First-principles data

According to r²SCAN, WNiOs (Ama2) has a calculated energy gap of 0.00 eV. At the r²SCAN+U level, Cs3FeO3 (C2/m) shows a crystal density of 5.08 g/cc. At the r²SCAN+U level, SrMnO₂ (I-42d) shows a heat of formation of -2.42 eV atom⁻¹. At the HSE06+D3 level, ThBeAsN (P4/nmm) shows a calculated Eg^dir of 1.15 eV and a crystal density of 8.35 g/cc. At the r²SCAN level, NiFeS₄ (P2₁/c) shows a maximum local magnetic moment of 1.23 Bohr magnetons, a μ0M of 0.00 T and an energy of the lowest non-ferromagnetic order relative to the ferromagnetic state of -60 meV per magnetic atom. According to r²SCAN+rVV10, HgIn₂SiTe₄ (I-42m) has a crystal density of 6.58 g/cc, an E_coh of 2.77 eV atom⁻¹ and a density of states at the Fermi level of 0.042 per eV per atom. At the SevenNet-l3i5 (machine-learned potential) level, RbSe3Cl (R3m) (remark: doubtful: it relaxed to a cell whose proportions differ from the given one's by over 8%) shows a heat of formation of -0.58 eV atom⁻¹. At the r²SCAN+U level, TlF (Fm-3m) (no spin) shows a crystal density of 8.60 g/cc. In experiments on TlF (Pbcm), the density is 8.23 g/cm³ (277 K). At the r²SCAN level, Pd₂As (Cmc2₁) shows a crystal density of 10.18 g/cc, a decomposition energy (negative if stable) of 1 meV per atom, an E_coh of 4.06 eV atom⁻¹ and a density of states at the Fermi level of 0.28 per eV per atom. Measurements on Pd2As (palladoarsenide, P2/m) find a density of 10.4 g/cm³. According to PBEsol, TiSi₂C₃ (I-4m2) (+3% biaxial strain in the (001) plane, other dimensions held) has a mean nearest-neighbour (NN) spacing of 1.954 Å, a shortest center-to-vertex distance in the Si coordination polyhedron of 1.930 Å and a maximum first-shell Si–neighbour separation r_max of 1.954 Å. According to r²SCAN, Na₄CuMn₅O₁₀ (P-1) has a crystal density of 4.61 g/cc and a decomposition energy (negative if stable) of 49 meV per atom. At the PBE level, ScCrC₂ (Pmmn) shows a heat of formation of -0.32 eV atom⁻¹. At the GW (G0W0@PBEsol) level, KYS₂ (R-3m) shows a calculated lowest direct bandgap of 4.470 eV. At the PBEsol level, Cd2PbS3 (I-4m2) shows a calculated lowest direct bandgap of 1.217 eV. At the PET-OMAD-S (machine-learned potential) level, TiCu₂Pt (Fm-3m) shows a lowest zone-center optical phonon frequency (negative if imaginary) of 163.0 cm^-1. At the PBE level, PbGe (F-43m) (on the lattice of SnGe) shows a calculated energy gap of 0.00 eV. At the GW (G0W0@PBE) level, FeSeS (P2/m) (1 + 1 superlattice) shows a calculated energy gap of 0.48 eV. At the HSE06 level, BaCuScSe₃ (Cmcm) shows a magnetization M of 0.00 Bohr magnetons per atom. According to r²SCAN, LuAsO₄ (I4₁/amd) (on the lattice of LuVO4) (remark: doubtful) has a mh* (harmonic average over directions) of 3.338 m₀. According to r²SCAN0, NaLuF₄ (P3) has a volume per atom of 11.4 Å^3/atom. According to r²SCAN, NaGaO₂ (Pna2₁) has an electron band mass of 0.38 m₀. At the r²SCAN level, LiCo3Rh4 (P-6m2) shows a crystal density of 9.76 g/cc, a decomposition energy (negative if stable) of 94 meV per atom, an E_coh of 4.67 eV atom⁻¹ and a density of states at the Fermi level of 0.83 per eV per atom. At the PBEsol level, Ca₂Pt₂Cd (Immm) shows a temperature coefficient of the phonon-limited resistivity at 300 K of 0.35 % per K. At the VASP (PBE+U) level, Ga₂₃In₁₃N₃₆:Ba (20 nm thick) shows a defect energy level relative to the valence band maximum of 0.9486 eV, a capture barrier for electrons of 0.202 eV and a log10 SRH carrier lifetime of -7.54 s.